At the r²SCAN+U level, the nickel titanium oxide Ni3TiO5 [P1] shows a total magnetic moment per formula unit of 0.00 μB.
According to r²SCAN+rVV10, the lithium zirconium telluride LiZr3Te6 [R-3] has a net moment per formula unit of 0.00 μB.
According to LDA, the Fe-Co-Ga-Sn compound Fe8Co2GaSn [I4/mmm] (remark: another spin order may be lower) has a net moment of 20.60 μB/formula unit.
At the r2SCAN level, the Co-Rh-Zn compound CoRh2Zn [P4/mmm] shows a net moment of 3.70 μB/formula unit.